DFT results

crystal, space group, system, theory, result
InO3Si, P-31m, "In monovacancy (VIn), in the growth limit that most favours this defect", r2SCAN with HSE06 band edges, defect formation energy at the valence band maximum (q = +3) 5.68 eV; defect formation energy at the valence band maximum (q = +2) 4.82 eV; defect formation energy at the valence band maximum (q = 0) 6.04 eV; defect formation energy at the valence band maximum (q = -1) 7.83 eV; defect formation energy at the valence band maximum (q = -2) 9.96 eV; defect formation energy at the valence band maximum (q = -3) 13.30 eV
BaRhAsO6, P312, -, SOGGA, calculated band gap Eg 0.00 eV
AlMnPd3, Cmcm, -, DFT-r2SCAN, manganese 3d occupation number per atom 5.4; normalized first moment of the occupied Mn 3d projected density of states about EF -3.28 eV; palladium 4d occupation number per atom 9.4; normalized first moment of the occupied Pd 4d projected density of states about EF -3.33 eV; aluminum 3p occupation number per atom 2.3; normalized first moment of the occupied Al 3p projected density of states about EF -3.84 eV
Cl6Cs2Li2Sn, C2/m, -, r2SCAN+rVV10 shifted to the HSE06 gap, "real part of the refractive index at 589 nm with the electric field 6° off the a axis 1.77; b-axis refractive index at 589 nm 1.78; n (λ = 589 nm, E nearly ⊥ ab) 1.81"